{"formula": "Cd3Cs2Te4", "sg": "Ibam, #72", "xc": "r²SCAN + spin-orbit coupling", "SOC-induced valence-band spin splitting [meV]": 0.00, "valence-band spin-splitting coefficient α [eV Å]": 0.00, "CB spin splitting [meV]": 0.00, "coefficient α of the linear-in-k spin splitting in the conduction band [eV Å]": 0.00}
{"formula": "C3H5F6FeN4O3P", "sg": "P-1, #2", "xc": "r²SCAN + spin-orbit coupling", "SOC-induced valence-band spin splitting [meV]": 0.00, "valence-band spin-splitting coefficient α [eV Å]": 0.00, "CB spin splitting [meV]": 0.00, "coefficient α of the linear-in-k spin splitting in the conduction band [eV Å]": 0.00}
{"formula": "F5KORb2Zr", "sg": "I4mm, #107", "xc": "r²SCAN + spin-orbit coupling", "SOC-induced valence-band spin splitting [meV]": 4, "CB spin splitting [meV]": 0.00}
{"formula": "CsF5K2Pd", "sg": "P4/mbm, #127", "xc": "r²SCAN + spin-orbit coupling", "SOC-induced valence-band spin splitting [meV]": 0.00, "valence-band spin-splitting coefficient α [eV Å]": 0.00, "CB spin splitting [meV]": 0.00, "coefficient α of the linear-in-k spin splitting in the conduction band [eV Å]": 0.00}
{"formula": "Ga2Se2SrTe2", "sg": "Cccm, #66", "xc": "r²SCAN + spin-orbit coupling", "SOC-induced valence-band spin splitting [meV]": 0.00, "valence-band spin-splitting coefficient α [eV Å]": 0.00, "CB spin splitting [meV]": 0.00, "coefficient α of the linear-in-k spin splitting in the conduction band [eV Å]": 0.00}
{"formula": "Cu2Se5Sr2Zr", "sg": "C2/m, #12", "xc": "r²SCAN + spin-orbit coupling", "SOC-induced valence-band spin splitting [meV]": 0.00, "valence-band spin-splitting coefficient α [eV Å]": 0.00, "CB spin splitting [meV]": 0.00, "coefficient α of the linear-in-k spin splitting in the conduction band [eV Å]": 0.00}
{"formula": "AcAlO6Te", "sg": "P-31c, #163", "xc": "r²SCAN + spin-orbit coupling", "SOC-induced valence-band spin splitting [meV]": 0.00, "valence-band spin-splitting coefficient α [eV Å]": 0.00, "CB spin splitting [meV]": 0.00, "coefficient α of the linear-in-k spin splitting in the conduction band [eV Å]": 0.00}
{"formula": "InRbSe4Y2", "sg": "P-6m2, #187", "xc": "r²SCAN + spin-orbit coupling", "SOC-induced valence-band spin splitting [meV]": 0.00, "CB spin splitting [meV]": 0.00}
{"formula": "TlCaBiO4", "sg": "Imma", "xc": "r²SCAN + spin-orbit coupling", "SOC-induced valence-band spin splitting [meV]": 0.00, "valence-band spin-splitting coefficient α [eV Å]": 0.00, "CB spin splitting [meV]": 0.00, "coefficient α of the linear-in-k spin splitting in the conduction band [eV Å]": 0.00}
{"formula": "LiMoO6P", "sg": "Pbcn, #60", "xc": "r²SCAN + spin-orbit coupling", "SOC-induced valence-band spin splitting [meV]": 0.00, "valence-band spin-splitting coefficient α [eV Å]": 0.00, "CB spin splitting [meV]": 0.00, "coefficient α of the linear-in-k spin splitting in the conduction band [eV Å]": 0.00}
{"formula": "La2O13Th5", "sg": "R3m, #160", "xc": "r²SCAN + spin-orbit coupling", "SOC-induced valence-band spin splitting [meV]": 32, "CB spin splitting [meV]": 0.00, "coefficient α of the linear-in-k spin splitting in the conduction band [eV Å]": 0.06}
{"formula": "C10H20N4O4S", "sg": "P-1, #2", "xc": "r²SCAN + spin-orbit coupling", "SOC-induced valence-band spin splitting [meV]": 0.00, "valence-band spin-splitting coefficient α [eV Å]": 0.00, "CB spin splitting [meV]": 0.00, "coefficient α of the linear-in-k spin splitting in the conduction band [eV Å]": 0.00}
{"formula": "C8H14NO7V", "sg": "P-1", "xc": "r²SCAN + spin-orbit coupling", "SOC-induced valence-band spin splitting [meV]": 0.00, "valence-band spin-splitting coefficient α [eV Å]": 0.00, "CB spin splitting [meV]": 0.00, "coefficient α of the linear-in-k spin splitting in the conduction band [eV Å]": 0.00}
{"formula": "C4H8F2O6Pb2S2", "sg": "C2/c, #15", "xc": "r²SCAN + spin-orbit coupling", "SOC-induced valence-band spin splitting [meV]": 0.00, "valence-band spin-splitting coefficient α [eV Å]": 0.00, "CB spin splitting [meV]": 0.00, "coefficient α of the linear-in-k spin splitting in the conduction band [eV Å]": 0.00}
{"formula": "F7HfIn3", "sg": "Cm, #8", "xc": "r²SCAN + spin-orbit coupling", "SOC-induced valence-band spin splitting [meV]": 0.00, "CB spin splitting [meV]": 7}
{"formula": "F2HOP", "sg": "Pbca, #61", "xc": "r²SCAN + spin-orbit coupling", "SOC-induced valence-band spin splitting [meV]": 0.00, "valence-band spin-splitting coefficient α [eV Å]": 0.00, "CB spin splitting [meV]": 0.00, "coefficient α of the linear-in-k spin splitting in the conduction band [eV Å]": 0.00}
{"formula": "Na3O11P3Th", "sg": "P-1, #2", "xc": "r²SCAN + spin-orbit coupling", "SOC-induced valence-band spin splitting [meV]": 0.00, "valence-band spin-splitting coefficient α [eV Å]": 0.00, "CB spin splitting [meV]": 0.00, "coefficient α of the linear-in-k spin splitting in the conduction band [eV Å]": 0.00}
{"formula": "jadeite (NaAlSi2O6)", "sg": "C2/c", "xc": "r²SCAN + spin-orbit coupling", "SOC-induced valence-band spin splitting [meV]": 0.00, "valence-band spin-splitting coefficient α [eV Å]": 0.00, "CB spin splitting [meV]": 0.00, "coefficient α of the linear-in-k spin splitting in the conduction band [eV Å]": 0.00}
{"formula": "N9OSi5Y3", "sg": "Pbcm, #57", "xc": "r²SCAN + spin-orbit coupling", "SOC-induced valence-band spin splitting [meV]": 0.00, "valence-band spin-splitting coefficient α [eV Å]": 0.00, "CB spin splitting [meV]": 0.00, "coefficient α of the linear-in-k spin splitting in the conduction band [eV Å]": 0.00}
{"formula": "C5H6Cl2HgI2N2", "sg": "P-1, #2", "xc": "r²SCAN + spin-orbit coupling", "SOC-induced valence-band spin splitting [meV]": 0.00, "valence-band spin-splitting coefficient α [eV Å]": 0.00, "CB spin splitting [meV]": 0.00, "coefficient α of the linear-in-k spin splitting in the conduction band [eV Å]": 0.00}
{"formula": "ordered GeSe0.25S0.75", "sg": "P-1, #2", "xc": "r²SCAN + spin-orbit coupling", "SOC-induced valence-band spin splitting [meV]": 0.00, "valence-band spin-splitting coefficient α [eV Å]": 0.00, "CB spin splitting [meV]": 0.00, "coefficient α of the linear-in-k spin splitting in the conduction band [eV Å]": 0.00}
{"formula": "Cs2HgPb", "sg": "Cmcm, #63", "xc": "r²SCAN + spin-orbit coupling", "SOC-induced valence-band spin splitting [meV]": 0.00, "valence-band spin-splitting coefficient α [eV Å]": 0.00, "CB spin splitting [meV]": 0.00, "coefficient α of the linear-in-k spin splitting in the conduction band [eV Å]": 0.00}
{"formula": "AlKSe2", "sg": "C2/c, #15", "xc": "r²SCAN + spin-orbit coupling", "SOC-induced valence-band spin splitting [meV]": 0.00, "valence-band spin-splitting coefficient α [eV Å]": 0.00, "CB spin splitting [meV]": 0.00, "coefficient α of the linear-in-k spin splitting in the conduction band [eV Å]": 0.00}
{"formula": "marcasite-type RuSb2", "sg": "Pnnm, #58", "xc": "r²SCAN + spin-orbit coupling", "SOC-induced valence-band spin splitting [meV]": 0.00, "valence-band spin-splitting coefficient α [eV Å]": 0.00, "CB spin splitting [meV]": 0.00, "coefficient α of the linear-in-k spin splitting in the conduction band [eV Å]": 0.00}